{"compound": "ZrSe3 on Cu2WS4", "method": "HSE06 with r2SCAN's spin-orbit shift", "computed band gap of Cu2WS4 [eV]": 2.48, "computed band gap of ZrSe3 [eV]": 1.22}
{"compound": "InOBr/MoTe2 bilayer", "method": "HSE06 with r2SCAN's spin-orbit shift", "computed band gap of MoTe2 [eV]": 1.37, "computed band gap of InOBr [eV]": 3.65}